DFT results

Crystal  Symmetry  Method  Remark  Result
monoclinic tantalum diarsenide  #12  r2SCAN with spin–orbit coupling  The undoped crystal's own electrons and holes change the coefficient by 10 μV/K or more up to 10²⁰ per cm³ at 300 K, up to 10²⁰ at 600 K and up to 10²¹ at 900 K, and the second set's often at heavier doping and lower temperature too. Those values, of which some even have their sign reversed, hang on the overlap, and on giving electrons and holes the same relaxation time. r2SCAN can close a real gap. HSE06 gives these bands no gap  thermopower S (undoped, T = 300 K) 2 μV K⁻¹; thermopower S (undoped, T = 600 K) -15 μV K⁻¹; thermopower S (undoped, T = 900 K) -25 μV K⁻¹
Mo2C(010) (Pbcn) on a Pd7Se4(010) (P21212) substrate  -  r2SCAN+rVV10  -  work of separation 3.59 J/m2; smallest cross-interface atomic separation 2.08 Å; V_CPD -0.631 eV
orthorhombic Ti2GaGe3 (titanium gallium germanide)  #38  DFT-r2SCAN  -  modulus of rigidity (G) 87 GPa; tensile modulus 209 GPa
ilmenite silver antimonate  #148  r2SCANh  -  electronic part of the relative permittivity (εel) 3.99; lowest optical phonon frequency ω_opt(Γ) 75 1/cm; highest zone-centre vibrational frequency including the LO shift 678 1/cm
VCoPt  Cmcm  DFT-r2SCAN  -  average volume per atom 13.2 Å³ per atom
tetragonal K2SeCl4  #139  DFT-HSE06  without LO-TO splitting  highest phonon wavenumber at q = 0 (without LO–TO splitting) 270 1/cm
2H-molybdenum sulfide selenide  #186  DFT-r2SCAN  -  powder SHG coefficient 21.5 pm/V; max. d_SHG (all polarizations parallel) 47.6 pm/V; Miller's rule coefficient Δ 0.014 pm/V
tetragonal Mg3Zr4N7 (magnesium zirconium nitride)  #139  r2SCAN+rVV10  -  width of the transparency window above the lowest plasmon 0.39 eV; photon-energy span of the hyperbolic band 0.62 eV; chroma 10; lightness index L* 49; a* value 0.00; CIELAB b* -10
tetragonal Rb3Mn2Br7 (rubidium manganese bromide)  #139  r2SCAN with spin–orbit coupling  -  anisotropy constant K -0.018 MJ/m³; magnetocrystalline anisotropy (MCA) -0.021 meV per magnetic atom
rhombohedral Ge2TeI2  #166  r2SCAN+rVV10  -  E_f -0.18 eV atom⁻¹
In2GaBi  P21/m  r2SCAN+rVV10  -  real relative permittivity (n² − k²) at 633 nm -31; imaginary part of the relative permittivity at 633 nm 25
triclinic In2CrF5 (indium chromium fluoride)  #2  DFT-HSE06  -  calculated band-gap energy 1.57 eV